Calculated properties

LiGeSbTe3 (P3m1) | hybrid DFT (HSE06) | calculated Eg (direct) 1.19 eV | calculated Eg (with SOC) 0.64 eV